DFT results

Crystal & Symmetry & Method & Result \\
\hline
Sr₁₇Ta₁₀S₄₂ & P1 & r²SCAN+rVV10 & energy above hull 6 meV/atom; cohesive energy 5.36 eV/atom; density 4.35 g/cm³; formation energy with spin-orbit coupling -1.802 eV/atom \\
Li₄TiIrO₆ & C2 & DFT-r2SCAN & energy above hull 27 meV/atom; cohesive energy 5.12 eV/atom; density 5.69 g/cm³; formation energy with spin-orbit coupling -2.197 eV/atom; cohesive energy with spin-orbit coupling 5.06 eV/atom \\
LiTiCl4 & P2/m & r²SCAN+U+rVV10 & energy above hull 0.0 meV/atom; density 2.53 g/cm³ \\
P₂O₃F₄ & Pcca & r²SCAN+rVV10 & energy above hull 2 meV/atom; cohesive energy 4.67 eV/atom; density 2.57 g/cm³ \\